We ran r2SCAN (Freysoldt) on polar HfO2 with an O3c vacancy next to Sr (Δμ(O) = −4.5 eV) (remark: Fermi level 2 eV below the conduction edge) and found that its E^f is 1.89 eV.